Computed values

According to r2SCAN, Mg2RhAl6 (P-3m1) has a bare Drude plasma energy of 4.84 eV, a minimum principal-axis bare plasma energy ħω_p,min of 4.28 eV, a lowest plasmon energy of 15.35 eV, a −ε_1/ε_2 at 633 nm of 0.26, a solar absorptance at zero transmittance of 33 % and a VLT (10 nm film) of 16 %.
According to r2SCAN, Er₂NiSn₆ (No. 65) has a bare Drude plasma energy of 4.60 eV, a minimum principal-axis bare plasma energy ħω_p,min of 2.72 eV, a lowest plasmon energy of 14.28 eV, a −ε_1/ε_2 at 633 nm of 0.19, a solar absorptance at zero transmittance of 38 % and a VLT (10 nm film) of 20 %.
At the r2SCAN level, TiTaPdAu (No. 99) shows a bare Drude plasma energy of 4.30 eV, a minimum principal-axis bare plasma energy ħω_p,min of 3.20 eV, a lowest plasmon energy of 13.19 eV, a solar absorptance at zero transmittance of 44 %, a VLT (10 nm film) of 17 % and a width of the hyperbolic frequency range of 0.00 eV.
According to r2SCAN, Sr₂Pt₄Al₃ (No. 64) has a bare Drude plasma energy of 3.57 eV, a minimum principal-axis bare plasma energy ħω_p,min of 3.23 eV, a lowest plasmon energy of 14.41 eV, a −ε_1/ε_2 at 633 nm of 0.45, a solar absorptance at zero transmittance of 39 % and a VLT (10 nm film) of 34 %.
According to r2SCAN, Nb6WPt (I4/mmm) has a bare Drude plasma energy of 4.95 eV, a minimum principal-axis bare plasma energy ħω_p,min of 4.33 eV, a lowest plasmon energy of 11.95 eV, a −ε_1/ε_2 at 633 nm of 0.36, a solar absorptance at zero transmittance of 31 % and a VLT (10 nm film) of 16 %.
At the r2SCAN level, Cu5In (P4/mmm) shows a bare Drude plasma energy of 8.25 eV, a minimum principal-axis bare plasma energy ħω_p,min of 8.07 eV, a lowest plasmon energy of 12.22 eV, a −ε_1/ε_2 at 633 nm of 1.5, a solar absorptance at zero transmittance of 21 % and a VLT (10 nm film) of 40 %.
According to r2SCAN, TiVRh₆ (No. 123) has a bare Drude plasma energy of 5.72 eV, a minimum principal-axis bare plasma energy ħω_p,min of 5.44 eV, a lowest plasmon energy of 9.48 eV, a −ε_1/ε_2 at 633 nm of 0.15, a solar absorptance at zero transmittance of 30 % and a VLT (10 nm film) of 7 %.
At the r2SCAN level, Y₂IrAgC (No. 123) shows a bare Drude plasma energy of 3.93 eV, a minimum principal-axis bare plasma energy ħω_p,min of 3.81 eV, a solar absorptance at zero transmittance of 51 %, a VLT (10 nm film) of 35 % and a width of the hyperbolic frequency range of 0.00 eV.